Calculated properties

We ran r²SCAN on orthorhombic Cu3AuIn intermetallic (Imma, No. 74) and found that its average volume of copper atoms by Bader partitioning is 12.5 Å3, its average volume of gold atoms by Bader partitioning is 19.6 Å3 and its average volume of indium atoms by Bader partitioning is 16.1 Å3.

When monoclinic C5H4N2Se2 (P21/m, No. 11) is calculated with r2SCAN+D3(BJ), the volume per atom is 11.8 A^3/atom.

When tetragonal barium yttrium oxide Ba3Y2O6 (I4/mmm, No. 139) is calculated with r²SCAN (remark: without LO-TO splitting), the top zone-centre optical mode is 572 1/cm.

We ran r²SCAN on orthorhombic gadolinium tantalum oxide GdTa3O9 (Pnma, No. 62) and found that its ratio of bulk modulus to shear modulus is 1.71, its longitudinal sound velocity is 6.01 km s⁻¹, its transverse elastic wave velocity vt is 3.44 km s⁻¹, its average elastic wave velocity vm is 3.83 km s⁻¹, its θD is 501 K and its minimum lattice thermal conductivity is 1.4 W m-1 K-1.

We ran r²SCAN on the (110) surface of SnP2N4 (Cmm2) (ending in half a plane of Sn2N4 over 2 P, from the bulk band edges) and found that its surface EA is 2.56 eV.

We ran r²SCAN on tetragonal titanium telluride Ti3Te (I-4, No. 82) and found that its G-modulus is 42.0 GPa, its Young's modulus is 112 GPa, its Poisson ratio is 0.34, its volumetric mass density is 6.13 g/cm^3, its bulk modulus B is 117 GPa and its elastic anisotropy index Aᵁ is 1.1.

When Mn7GaN2 (P4/mmm) is calculated with r²SCAN, the average volume of manganese atoms by Bader partitioning is 12.5 Å3, the average volume of gallium atoms by Bader partitioning is 17.9 Å3 and the average volume of nitrogen atoms by Bader partitioning is 9.6 Å3.

When orthorhombic BGeZr3 (Cmcm, No. 63) is calculated with r²SCAN, the reflectivity at 450 nm is 42 %, the reflectivity at 550 nm is 43 %, the reflectivity at 633 nm is 50 % and the reflectivity at 650 nm is 50 %.

We ran r²SCAN on orthorhombic Ta2Mn intermetallic (Cmcm, No. 63) and found that its density of states at the Fermi level is 0.42 per eV per atom.

We ran r²SCAN on rhombohedral calcium tantalum niobium nitride Ca3TaNb3N8 (R-3m, No. 166) and found that its plasma energy is 3.50 eV, its Fermi-surface rms average of vF is 4.85 ×10⁵ m/s, its resistivity–mean free path product (ρλ) is 20.5 ×10⁻¹⁶ Ω m², its minimum unscreened plasma frequency is 2.68 eV, its maximum plasma energy ħω_p is 3.85 eV and its figure of merit ρλ along the optimal transport axis is 17.5 ×10⁻¹⁶ Ω m².

We ran r²SCAN on rhombohedral strontium thorium bromide SrThBr6 (R-3, No. 148) and found that its lowest optical phonon frequency at Γ (imaginary shown as negative) is 36.84 1/cm, its mean clamped-ion dielectric constant is 3.155, its n∞ (orientational average) is 1.776 and its optical birefringence (extraordinary minus ordinary) is 0.007.

We ran r²SCAN on orthorhombic CrIr intermetallic (Cmmm, No. 65) and found that its PDOS(EF) of chromium 3d orbitals per eV per atom of Cr is 0.60 and its PDOS(EF) of iridium 5d orbitals per eV per atom of Ir is 0.35.

When TeO2 (Pmc21) is calculated with r2SCAN+rVV10, the percent expansion of the a axis for 1% volume expansion is 0.11, the Δb/b (%) per 1% ΔV/V is 0.43 and the relative change in cell parameter c (%) for a relative volume change of 1% is 0.47.

When orthorhombic nickel boride NiB2 (Pmmn, No. 59) is calculated with GGA-PBEsol, the lowest optical phonon frequency at Γ (imaginary shown as negative) is 162.6 1/cm.

We ran r2SCAN + spin-orbit coupling on orthorhombic O7RhSbY2 (Imma, No. 74) and found that its S (undoped, 900 K) is -159 uV/K.

When Al_Si-N_Si in c-Si is calculated with HSE, the total magnetization for charge state q = 0 is 0 μ_B and the total magnetization for charge state q = -1 is 1 μ_B.